RbRhTe2 [R3m] by PBEsol on HSE06 bands+SOC → electron mobility averaged over all directions at room temperature 511.6 cm²/Vs, μn (⊥ c, T = 300 K) 661.1 cm²/Vs, mobility of electrons parallel to the c axis at room temperature 212.7 cm²/Vs, isotropically averaged hole mobility (T = 300 K) 53.80 cm²/Vs, basal-plane hole mobility at room temperature 80.35 cm²/Vs, hole mobility μh along [001] at room temperature 0.693 cm²/Vs
CaZn2P2 [P-3m1] by PBEsol on HSE06 bands+SOC → electron mobility averaged over all directions at room temperature 136.1 cm²/Vs, μn (⊥ c, T = 300 K) 181.9 cm²/Vs, mobility of electrons parallel to the c axis at room temperature 44.35 cm²/Vs, isotropically averaged hole mobility (T = 300 K) 191.6 cm²/Vs, basal-plane hole mobility at room temperature 228.7 cm²/Vs, hole mobility μh along [001] at room temperature 117.2 cm²/Vs
K2Mg2PSb [P4mm] by PBEsol on HSE06 bands+SOC → electron mobility averaged over all directions at room temperature 176.8 cm²/Vs, μn (⊥ c, T = 300 K) 183.1 cm²/Vs, mobility of electrons parallel to the c axis at room temperature 164.0 cm²/Vs, isotropically averaged hole mobility (T = 300 K) 29.16 cm²/Vs, basal-plane hole mobility at room temperature 43.00 cm²/Vs, hole mobility μh along [001] at room temperature 1.476 cm²/Vs